r²SCAN+rVV10, with polar phonons by Feynman's polaron predicts that KBaP (P63/mmc) has a mp* (large electron polaron) of 0.453 m_0 and a hole large-polaron effective mass of 0.356 m_0.